DFT results

[DFT-r2SCAN] Os12P24H (No. 6), spin-paired calculation: volume = 14.5 Å³ per atom